Calculations on tetragonal Zn3Pt4Li (space group P4/mmm, no. 123) with r2SCAN yield a unit cell volume (8 atoms) of 109.9 Å³.
Calculations on orthorhombic Sn3RhSr3 (space group Imm2, no. 44) with r2SCAN yield a unit cell volume (14 atoms) of 447.9 Å³ and a volume per atom of 31.99 Å³.
With r2SCAN, we obtain for rhombohedral IrNaCs3O6 (space group R-3c, no. 167) a unit cell volume (hexagonal axes) of 1292 Å³ and a number of atoms in the cell of 66.
Calculations on triclinic Al2Ge4O11 (space group P-1, no. 2) with r²SCAN+D4 yield a unit cell volume (17 atoms) of 229.2 Å³.
Calculations on Na6ZnBr6Cl2 (space group Fm-3m) with r²SCAN+rVV10 yield a unit cell volume of 1520 Å³, a number of atoms in the cell of 60 and a volume per atom of 25.33 Å³.
Calculations on K2NaZnF6 (space group I4/m) with HSE06 yield a unit cell volume (20 atoms) of 291.6 Å³.
With optB88-vdW, we obtain for orthorhombic Cu3Rh (space group Pmm2, no. 25) a unit cell volume of 50.53 Å³ and a number of atoms in the cell of 4.
With PBEsol, we obtain for β-GeTe a unit cell volume (Z = 4) of 206.0 Å³.
With HISS, we obtain for SrAu2GeS2Se2 (space group C2) a unit cell volume (16 atoms) of 426.3 Å³.
With PBEsol, we obtain for monoclinic SiC3O8 (space group C2, no. 5) a unit cell volume (24 atoms) of 239.2 Å³.
With vdW-DF2, we obtain for rhombohedral AuLi3Cl4 (space group R3m, no. 160) a unit cell volume (hexagonal axes) of 541.7 Å³, a number of formula units Z of 3 and a volume per atom of 22.57 Å³.
With PBEsol, we obtain for orthorhombic GeSn (space group Pmma, no. 51) a unit cell volume of 114.4 Å³ and a number of formula units Z of 2.
Calculations on hexagonal V3KSi2O9 (space group P6_3/mmc, no. 194) with r²SCAN+U yield a unit cell volume (Z = 2) of 380.1 Å³.
Calculations on smithsonite (ZnCO3) with SCAN yield a unit cell volume (hexagonal axes, 30 atoms) of 277.7 Å³ and a volume per atom of 9.257 Å³.
With r2SCAN, we obtain for orthorhombic Ag8Ba2S7 (space group Pmn2_1, no. 31) a unit cell volume of 761.9 Å³, a number of formula units Z of 2 and a volume per atom of 22.41 Å³.
Calculations on cubic Zn3CdSe4 (space group P-43m, no. 215) with MACE-MPA-0+D3(BJ) (machine-learned potential) yield a unit cell volume of 193.9 Å³ and a number of formula units Z of 1.
Calculations on rhombohedral PbSnSTe (space group R3m, no. 160) with MACE-MPA-0 (machine-learned potential) yield a unit cell volume (hexagonal axes) of 367.0 Å³ and a number of atoms in the cell of 12.
Calculations on Zn2SiO4 (space group Imma) with r2SCAN yield a unit cell volume (Z = 4) of 335.4 Å³ and a volume per atom of 11.98 Å³.
Calculations on monoclinic SnTiGe4O12 (space group C2, no. 5) with revTPSS yield a unit cell volume of 478.3 Å³ and a number of formula units Z of 2.
With PBE+D3(BJ), we obtain for orthorhombic CdTe5 (space group Pmna, no. 53) a unit cell volume (12 atoms) of 370.1 Å³.
Calculations on tetragonal InZn3Co12N3 (space group P4mm, no. 99) with r2SCAN yield a unit cell volume of 205.8 Å³, a number of formula units Z of 1 and a volume per atom of 10.83 Å³.
With PBE, we obtain for Pd3Pt5Ge4Si4 (space group Cm) a unit cell volume (Z = 2) of 513.1 Å³.
Calculations on cubic Hf6GeSi (space group Pm-3, no. 200) with r2SCAN yield a unit cell volume of 156.9 Å³ and a number of formula units Z of 1.
With GAM, we obtain for orthorhombic Ni2PdB (space group Cmcm, no. 63) a unit cell volume of 164.2 Å³ and a number of atoms in the cell of 16.
With GFN1-xTB (tight binding), we obtain for Cu (space group I4/mmm) a unit cell volume (2 atoms) of 28.27 Å³ and a volume per atom of 14.13 Å³.
With r²SCAN+D3(BJ), we obtain for monoclinic SbTeI (space group P2_1/c, no. 14) a unit cell volume of 454.2 Å³ and a number of atoms in the cell of 12.
Calculations on rhombohedral Cd5STe4 (space group R3m, no. 160) with PBEsol yield a unit cell volume (hexagonal axes) of 966.5 Å³, a number of formula units Z of 3 and a volume per atom of 32.22 Å³.
With PBEsol, we obtain for cubic TaKS3 (space group Pm-3m, no. 221) a unit cell volume of 111.3 Å³ and a number of formula units Z of 1.
With r²SCAN+rVV10, we obtain for Ba2TaS4 (space group I4/mmm) a unit cell volume of 359.8 Å³ and a number of atoms in the cell of 14.
With PET-MAD-S 1.6 (machine-learned potential), we obtain for HfTaWMo (space group Pmmm) a unit cell volume (Z = 1) of 70.03 Å³ and a volume per atom of 17.51 Å³.
With r²SCAN+D3(BJ)-ATM, we obtain for Mg2GeSiN4 (space group I-4) a unit cell volume of 176.6 Å³ and a number of formula units Z of 2.
Calculations on orthorhombic Ti4CN3 (space group Pmmm, no. 47) with PBEsol yield a unit cell volume of 75.48 Å³ and a number of atoms in the cell of 8.